compound	symmetry	functional	remark	result
ordered Sr2.5Ca0.5Sb2	#12	r2SCAN+rVV10	has imaginary modes	min. phonon freq. (imag. as negative) -40 1/cm
Cr4BiAgO14	#79	DFT (r2SCAN)	has imaginary modes	min. phonon freq. (imag. as negative) -22 1/cm; upper limit of the phonon spectrum 1053 1/cm; maximum ω_LO(Γ) 1053 1/cm
Ca4GdO(BO3)3	Cm	DFT (r2SCAN)	has imaginary modes	min. phonon freq. (imag. as negative) -21 1/cm; upper limit of the phonon spectrum 1365 1/cm; maximum ω_LO(Γ) 1357 1/cm
Ba4Bi3InO12	Im-3m	DFT (r2SCAN)	has imaginary modes	min. phonon freq. (imag. as negative) -99 1/cm
VO2	#51	r2SCAN+U	has imaginary modes	min. phonon freq. (imag. as negative) -95 1/cm; upper limit of the phonon spectrum 846 1/cm; maximum ω_LO(Γ) 844 1/cm
FeSrBaO4	#63	r2SCAN+U	has imaginary modes	min. phonon freq. (imag. as negative) -416 1/cm
monoclinic TaBiBa2O6	-	DFT (r2SCAN)	has imaginary modes	min. phonon freq. (imag. as negative) -24 1/cm; upper limit of the phonon spectrum 785 1/cm
WHf3Ca3N8	#166	DFT (r2SCAN)	has imaginary modes	min. phonon freq. (imag. as negative) -143 1/cm; upper limit of the phonon spectrum 703 1/cm